Simulation summary

Within r2SCAN, ScGa4AlAs6 (space group P3m1) (on the lattice of ScGa4AlP6) is found to have a mean NN distance of 2.381 Å and a mean distance d_avg of the 4 nearest atoms from the As site of 2.399 Å.
Within r2SCAN, Mg2ZrNi4Ge (space group P4/mmm) is found to have a volume per atom of 14 A^3/atom.
Within r2SCAN, BaGa2GeO6 (space group C2/c, No. 15) is found to have an E_hull of 102 meV/atom, a cohesion energy of 5.07 eV atom⁻¹ and a volumetric mass density of 4.85 g cm⁻³.
Within r2SCAN, Sr2CaGa2 (space group P4/mbm) is found to have an EFG tensor eigenvalue Vzz for Ca of 2.10 ×10²¹ V/m², a Ca quadrupolar asymmetry parameter ηQ of 0.00, a magnitude of CQ(Ca) of 2.08 MHz, a max. NQR freq. (Ca) of 0.445 MHz and an EFG tensor eigenvalue Vzz for Ga of -6.02 ×10²¹ V/m².
Within rSCAN, Li6PO5Br (space group F-43m, No. 216) (+1.5% biaxial strain in the (001) plane) is found to have a calculated min. direct gap of 5.977 eV.
Within r2SCAN, NaPuO2 (space group C2/c, No. 15) is found to have a conduction-band density-of-states effective mass of 4.8 m_0, a Nc at 300 K of 2.7e+20 per cm³, an energy offset of the next same-spin conduction band of 0.00 eV, a separation between the spin-up and spin-down conduction band minima of 0.44 eV, a hole mass of 7.1 m_0 and a mdh* of 5.4 m_0.
Sr3GdRhO6 (space group R-3c) was studied in r2SCAN, where its mean atoms-in-molecules (AIM) charge on Sr equals 1.58 e, its mean atoms-in-molecules (AIM) charge on Gd equals 1.99 e, its mean atoms-in-molecules (AIM) charge on Rh equals 1.18 e and its mean atoms-in-molecules (AIM) charge on O equals -1.32 e.
The hydrogen interstitial in MgTa2O6 (space group Pbcn, No. 60) was studied in r2SCAN with HSE06 band edges, where its trap level Et − Ev (+/0) equals 4.59 eV and its donor ionization energy (+/0) equals 1.17 eV.
BaIr4Sn6 (space group I-42m, No. 121) was studied in r2SCAN, where its partial DOS of Ba 5d states at EF per eV and Ba atom equals 0.16, its partial DOS of Ir 5d states at EF per eV and Ir atom equals 0.20, its partial DOS of Sn 5s states at EF per eV and Sn atom equals 0.018 and its partial DOS of Sn 5p states at EF per eV and Sn atom equals 0.18.
Within r2SCAN+rVV10, C26H32F2S2 (space group P-1, No. 2) is found to have a Pugh's ductility index (B/G) of 2.88, a P-wave velocity VP of 3.53 km/s, a transverse elastic wave velocity vt of 1.72 km/s, an average elastic wave velocity vm of 1.93 km/s, a Debye temperature of 279 K and a minimal lattice thermal conductivity (k_min) of 0.91 W/mK.
a (1 0 0)-oriented TbAsSe surface (space group Pnma, No. 62) (Se termination above Tb) was studied in r2SCAN, where its outward relaxation of surface Se atoms relative to the slab center equals 0.09 Å.
Within r2SCAN+rVV10, amorphous Ge50Sb14Si6S30 (remark: a learned potential made the glass) is found to have a specific mass of 4.30 g cm⁻³.
rhombohedral boron subphosphide (10-11) grown on cubic chromium nitride (100) was studied in r2SCAN+rVV10, where its work of separation equals 1.61 J m⁻², its minimum interfacial distance equals 2.34 Å and its interface dipole potential equals 1.38 eV.
Within r2SCAN, La3Ni3Al2 (space group Pnma, No. 62) is found to have a volume per atom of 22 A^3/atom.
Within HSE06, BaLuCuSe3 (space group Cmcm) is found to have a calculated lowest direct bandgap of 2.07 eV and a calculated Eg^SOC of 1.68 eV.
Within r2SCAN+rVV10, BaInSb (space group P3m1, No. 156) is found to have an E_hull of 65 meV/atom, a cohesion energy of 3.41 eV atom⁻¹, a volumetric mass density of 5.79 g cm⁻³ and a formation energy with SOC of -0.853 eV atom⁻¹.
Within HSEsol, Sr2Mn4SnSi3 (space group Amm2) is found to have a calculated bandgap energy of 0.0 eV.
Sc5SiTe4 (space group I4/m, No. 87) was studied in r2SCAN, where its volume magnetization μ0M equals 0.034 T and its spin polarization at EF equals -7 %.
Within r2SCAN + spin-orbit coupling, CsRb2CaBr5 (space group Immm, No. 71) is found to have a VB spin splitting of 0.00 meV, a valence-band linear Rashba/Dresselhaus spin-splitting coefficient of 0.00 eV Å, a conduction-band spin splitting of 0.00 meV and a conduction band spin splitting parameter αc of 0.00 eV Å.
Hole transport in MgHg2Te3 (space group Cmc2_1, No. 36) was studied in HSE06 + spin-orbit coupling, where its Seebeck coefficient S at T = 300 K and doping concentration 1e+18 cm⁻³ equals 430 μV/K, its Seebeck coefficient S at T = 300 K and doping concentration 1e+19 cm⁻³ equals 250 μV/K, its Seebeck coefficient S at T = 300 K and doping concentration 1e+20 cm⁻³ equals 111 μV/K and its Seebeck coefficient S at T = 300 K and doping concentration 1e+21 cm⁻³ equals 29 μV/K.
Within r2SCAN, CoAl3O6 (space group R3, No. 146) is found to have a powder d_eff of 5.36 pm/V, a largest nonlinear optical coefficient d with fundamental and second harmonic polarised in the same direction of 9.44 pm/V and a Miller's delta of 0.172 pm/V.
Within r2SCAN+U, Y2CoF8 (space group C2/m, No. 12) is found to have an elastic shear modulus of 37.4 GPa, an elastic modulus of 98.4 GPa, a Poisson coefficient of 0.32, a volumetric mass density of 4.45 g cm⁻³, an inverse volume compressibility of 85.7 GPa and a universal anisotropy index A^U of 4.1.
Within r2SCAN+U, Ba2CrZrO6 (space group I4/mmm, No. 139) is found to have a 5p orbital population per Ba atom (occupied states) of 5.9, a centroid of the occupied Ba 5p PDOS (E_VBM = 0) of -10.53 eV, a 3d orbital population per Cr atom (occupied states) of 3.9, a centroid of the occupied Cr 3d PDOS (E_VBM = 0) of -2.95 eV, a 4d orbital population per Zr atom (occupied states) of 1.9 and a centroid of the occupied Zr 4d PDOS (E_VBM = 0) of -3.21 eV.
KNaPaI6 (space group P-31c, No. 163) was studied in r2SCAN+rVV10, where its distance between the nearest protactinium and iodine atoms equals 3.04 Å, its distance between the nearest sodium and iodine atoms equals 3.17 Å and its distance between the nearest potassium and iodine atoms equals 3.44 Å.